DFT results

crystal; space group; functional; result
monazite-type LaCrO4; -; r2SCAN+U; "average vibrational frequency of the lanthanum atoms 121 cm^-1; average vibrational frequency of the chromium atoms 389 cm^-1; average vibrational frequency of the oxygen atoms 411 cm^-1"
Ti4N3; Cmmm; r²SCAN; "average vibrational frequency of the titanium atoms 275 cm^-1; average vibrational frequency of the nitrogen atoms 543 cm^-1"
PrCrGe3; P63/mmc; r²SCAN; "average phonon frequency ⟨ω⟩ 154 cm^-1; Debye temp. (from avg. phonon frequency) 295 K; maximum phonon gap 0 cm^-1; zero-point vibrational energy 28.6 meV per atom; specific heat at constant volume at 298 K 0.288 J/g·K"
Mg(BF4)2; C2/m; r2SCAN+rVV10; "average vibrational frequency of the magnesium atoms 303 cm^-1; average vibrational frequency of the boron atoms 904 cm^-1; average vibrational frequency of the fluorine atoms 372 cm^-1"
wurtz-stannite Cu2CdSiS4; -; r²SCAN; "average vibrational frequency of the copper atoms 114 cm^-1; average vibrational frequency of the cadmium atoms 96 cm^-1; average vibrational frequency of the silicon atoms 381 cm^-1; average vibrational frequency of the sulfur atoms 277 cm^-1"
SrCu2F8; I-4; r²SCAN; "average vibrational frequency of the strontium atoms 118 cm^-1; average vibrational frequency of the copper atoms 288 cm^-1; average vibrational frequency of the fluorine atoms 311 cm^-1"
SrCuP; P63/mmc; r²SCAN; "average vibrational frequency of the strontium atoms 121 cm^-1; average vibrational frequency of the copper atoms 140 cm^-1; average vibrational frequency of the phosphorus atoms 245 cm^-1"
HfAu2; I4/mmm; r²SCAN; "average vibrational frequency of the hafnium atoms 112 cm^-1; average vibrational frequency of the gold atoms 95 cm^-1"